Calculated properties

gold(111) (Fm-3m) deposited on lutetium tantalate (010) (P2/c) was studied in r²SCAN+rVV10 (remark: this method failed a lab check: work of separation), where its separation work equals 0.485 J m⁻².
BiCuS2(001) (Pnma) deposited on barium titanate (100) (Amm2) was studied in r²SCAN+rVV10, where its separation work equals 0.572 J m⁻², its minimum distance across the interface d_min equals 1.96 Å and its interfacial dipole shift equals 0.00297 eV.
platinum(111) (Fm-3m) deposited on cadmium sulfide (111)A (F-43m) was studied in r²SCAN+rVV10 (remark: this method failed a lab check: work of separation), where its separation work equals 2.00 J m⁻².
Cmc21 Cs2Se3(010) on C2/c Ba2ZnO3(001) was studied in r²SCAN+rVV10, where its separation work equals 0.455 J m⁻², its minimum distance across the interface d_min equals 2.85 Å and its interfacial dipole shift equals -0.747 eV.
Within r²SCAN+rVV10, Ca3SnO(110) (Pm-3m) deposited on Ca3GeO(121) (Imma) is found to have a separation work of 2.10 J m⁻², a minimum distance across the interface d_min of 2.35 Å and an interfacial dipole shift of 0.130 eV.
Within r²SCAN+rVV10, molybdenum disilicide (001) (I4/mmm) deposited on silver hexafluorotantalate (001) (P42/mcm) (remark: this method failed a lab check: work of separation) is found to have a separation work of 0.80 J m⁻².
Within r²SCAN+rVV10, Cr(110) on NiGe(210) (MnP structure) is found to have an ideal work of separation (W_sep) of 3.17 J m⁻², a work of adhesion W_ad (at most 2γ_metal) of 3.17 J m⁻², a Young–Dupré contact angle of 89 deg and a metal–substrate distance of 1.89 Å.
thallium antimony telluride (01-12) (R-3m) deposited on RbHoS2(10-14) (R-3m) was studied in r²SCAN+rVV10, where its separation work equals 0.37 J m⁻², its minimum distance across the interface d_min equals 2.93 Å and its interfacial dipole shift equals 0.55 eV.
Within r²SCAN+rVV10, Fm-3m Cu(111) on Fm-3m LaMg3(111) is found to have a separation work of 2.40 J m⁻², a minimum distance across the interface d_min of 2.41 Å and a CPD of 1.18 eV.
magnesium chloride (0001) (P-3m1) deposited on magnesium silicon nitride (100) (Pna21) was studied in r²SCAN+rVV10, where its separation work equals 0.428 J m⁻², its minimum distance across the interface d_min equals 1.98 Å and its interfacial dipole shift equals 0.869 eV.
Within r²SCAN+rVV10, gadolinium oxide (110) (Ia-3) deposited on copper aluminum disulfide (110) (I-42d) is found to have a separation work of 1.83 J m⁻², a minimum distance across the interface d_min of 1.76 Å and an interfacial dipole shift of -3.41 eV.
R-3m Ba3Nb2O8(01-12) on P4/nmm ThOS(001) was studied in r²SCAN+rVV10, where its separation work equals 0.932 J m⁻², its minimum distance across the interface d_min equals 2.37 Å and its interfacial dipole shift equals -2.17 eV.
Bi2GeO5(110) (Cmc21) deposited on magnesium germanium arsenide (110) (I-42d) was studied in r²SCAN+rVV10, where its separation work equals 1.31 J m⁻², its minimum distance across the interface d_min equals 1.87 Å and its interfacial dipole shift equals -1.99 eV.
Within r²SCAN+rVV10, copper(100) (Fm-3m) deposited on barium orthostannate (001) (I4/mmm) (remark: this method failed a lab check: work of separation) is found to have a separation work of 0.760 J m⁻².
F-43m BeTe(100) on P42/mmc PtS(101) was studied in r²SCAN+rVV10, where its separation work equals 0.862 J m⁻², its minimum distance across the interface d_min equals 2.00 Å and its interfacial dipole shift equals 0.159 eV.
Si3Ge(112) (P-4m2) [diamond structure (110)] deposited on copper indium sulfide (110) (I-42d) was studied in r²SCAN+rVV10, where its separation work equals 2.04 J m⁻², its closest atomic contact across the interface equals 2.23 Å and its potential step due to the interface dipole equals 0.15 eV.
Within r²SCAN+rVV10, beryllium sulfide (110) (F-43m) deposited on alumina(11-23) (R-3c), lattice match 2 is found to have a separation work of 1.14 J m⁻², a minimum distance across the interface d_min of 1.56 Å and an interfacial dipole shift of 0.995 eV.
Within r²SCAN+rVV10, Pnma Ni2Si(001) on Pnma K2SO4(010) (remark: this method failed a lab check: work of separation) is found to have a separation work of 0.67 J m⁻².
Within r²SCAN+rVV10, the molybdenum(110)–beryllium oxide (10−10) (wurtzite type) interface (remark: this method failed a lab check: a work of adhesion's change between two substrates) is found to have an ideal work of separation (W_sep) of 1.13 J m⁻², a work of adhesion W_ad (at most 2γ_metal) of 1.13 J m⁻² and a Young–Dupré contact angle of 132 deg.
Within r²SCAN+rVV10, copper disulfide (100) (Pa-3) deposited on lead sulfide (100) (Fm-3m) (remark: this method failed a lab check: work of separation) is found to have a separation work of 0.53 J m⁻².
Fd-3m Ca2Ta2O7(100) on I-4 Cu2ZnSnS4(001) was studied in r²SCAN+rVV10, where its separation work equals 1.91 J m⁻², its minimum distance across the interface d_min equals 1.92 Å and its interfacial dipole shift equals 0.01 eV.
Within r²SCAN+rVV10, lead(111) (Fm-3m) deposited on strontium hydride (001) (Pnma), lattice match 4 (remark: this method failed a lab check: work of separation) is found to have a separation work of 0.514 J m⁻².
Within r²SCAN+rVV10, F-43m ZnSe(110) on I4/mmm OsAl2(001) is found to have a separation work of 1.21 J m⁻², a minimum distance across the interface d_min of 2.44 Å and an interfacial dipole shift of 1.55 eV.
hafnium oxide (101) (P42/nmc) deposited on calcium chromate (100) (I41/amd) was studied in r²SCAN+rVV10, where its separation work equals 1.09 J m⁻², its minimum distance across the interface d_min equals 2.12 Å and its interfacial dipole shift equals -0.02 eV.
Within r²SCAN+rVV10, Cd2GeAs4(100) (Pnma) deposited on Bi2GeTe4(0001) (R-3m) is found to have a separation work of 0.32 J m⁻² and a minimum distance across the interface d_min of 2.73 Å.
Zr2Se(010) (Pnnm) deposited on cobalt disilicide (111) (Fm-3m) was studied in r²SCAN+rVV10, where its separation work equals 3.32 J m⁻², its minimum distance across the interface d_min equals 2.52 Å and its CPD equals -1.61 eV.
LaMg3(110) (Fm-3m) deposited on zirconia(100) (P42/nmc) was studied in r²SCAN+rVV10 (remark: this method failed a lab check: work of separation), where its separation work equals 1.51 J m⁻².
cadmium bromide (0001) (P63mc) [4H polytype] deposited on RbHoSe2(10-14) (R-3m), lattice match 3 was studied in r²SCAN+rVV10, where its separation work equals 0.220 J m⁻², its minimum distance across the interface d_min equals 3.47 Å and its interfacial dipole shift equals -0.0494 eV.
argon(110) (Fm-3m) deposited on lutetium oxide (110) (Ia-3) was studied in r²SCAN+rVV10, where its separation work equals 0.210 J m⁻², its minimum distance across the interface d_min equals 2.93 Å and its interfacial dipole shift equals -0.314 eV.
iron platinum (101) (P4/mmm) deposited on titanium dioxide (101) (P42/mnm) was studied in r²SCAN+rVV10 (remark: this method failed a lab check: work of separation), where its separation work equals 2.09 J m⁻².
P4/nmm LaSF(001) on C2/m Al2O3(100) was studied in r²SCAN+rVV10, where its separation work equals 0.35 J m⁻², its minimum distance across the interface d_min equals 2.76 Å and its interfacial dipole shift equals -0.32 eV.
I41/amd Sn(110) on I4/mcm FeSn2(101) was studied in r²SCAN+rVV10, where its separation work equals 1.39 J m⁻², its minimum distance across the interface d_min equals 2.67 Å and its CPD equals 0.209 eV.